{"formula": "cubic Co-Au-Al compound CoAuAl₂", "sg": "Fm3̄m", "xc": "EAM (force field)", "V/N [Å3/atom]": 15}